## MgCrB4 (Pbam)
r²SCAN results
cell volume: 216.2 Å³
number of atoms in the cell: 24

## Ti<sub>3</sub>Tc<sub>2</sub>Ru (Cmmm, #65)
r²SCAN results
cell volume: 175.6 Å³
number of formula units Z: 2

## Ba<sub>3</sub>TiO<sub>4</sub>(O<sub>2</sub>) (I4/mcm, #140)
r²SCAN results
cell volume (Z = 4): 673.6 Å³
volume per atom: 16.84 Å³

## AgSn (I4/m, #87)
PET-OMAD-S (machine-learned potential) results
cell volume (Z = 8): 347.7 Å³

## HfPb2GeO8 (Immm)
r²SCAN results
cell volume (Z = 2): 299.5 Å³
volume per atom: 12.48 Å³

## GaY<sub>2</sub>ScN<sub>4</sub> (Cm, #8)
PET-OMAD-S (machine-learned potential) results
cell volume: 200.4 Å³
number of formula units Z: 2
volume per atom: 12.53 Å³

## ferric oxide (C2/m, #12)
r2SCAN+U results
cell volume (80 atoms): 879.2 Å³

## SrPtBe (P213)
r²SCAN results
cell volume (Z = 4): 251.9 Å³

## BaAg2SiS4 (I-42m)
r²SCAN results
cell volume: 369.1 Å³
number of atoms in the cell: 16

## Y<sub>2</sub>CoVN<sub>4</sub> (P2<sub>1</sub>/c, #14)
r²SCAN results
cell volume (Z = 4): 379.5 Å³

## NaLi<sub>3</sub>Rh<sub>2</sub>O<sub>6</sub> (C2/m, #12)
r²SCAN results
cell volume: 228.2 Å³
number of atoms in the cell: 24

## NbTi<sub>3</sub>O<sub>8</sub> (C2/m, #12)
r²SCAN results
cell volume: 259.8 Å³
number of atoms in the cell: 24

## rock-salt ZrN (Fm-3m)
r²SCAN results
cell volume: 96.45 Å³
number of formula units Z: 4

## In<sub>3</sub>GaO<sub>6</sub> (R3, #146)
MACE-MPA-0+D3(BJ) (machine-learned potential) results
cell volume (hexagonal axes): 363.4 Å³
number of formula units Z: 3

## β-nickel pyrophosphate
r²SCAN results
cell volume: 229.9 Å³
number of formula units Z: 2
volume per atom: 10.45 Å³

## Zr<sub>3</sub>VC<sub>4</sub> (Pm-3m, #221)
SevenNet-0 (machine-learned potential) results
cell volume: 98.77 Å³
number of atoms in the cell: 8

## BaGe3Te4 (Pm)
PBEsol results
cell volume (8 atoms): 239.7 Å³
volume per atom: 29.97 Å³

## FeCoNi<sub>6</sub> (R-3m, #166)
PBEsol results
cell volume (hexagonal axes): 254.4 Å³
number of atoms in the cell: 24

## aluminum sulfide (Cm, #8)
r2SCAN+D3(BJ) results
cell volume (10 atoms): 194.4 Å³
volume per atom: 19.44 Å³

## BaCa (R-3m, #166)
LDA results
cell volume (hexagonal axes): 269.9 Å³
number of formula units Z: 3

## Mo<sub>2</sub>WRh<sub>5</sub> (Amm2, #38)
r²SCAN results
cell volume: 228.3 Å³
number of formula units Z: 2

## KGd2CuSe4 (Cmcm)
PBE+U results
cell volume (Z = 4): 857.9 Å³
volume per atom: 26.81 Å³

## triiron aluminide (Pm-3n, #223)
PBEsol results
cell volume (Z = 2): 92.68 Å³

## Ta<sub>2</sub>Ge (I4/mmm, #139)
HSE06 results
cell volume (Z = 2): 101.7 Å³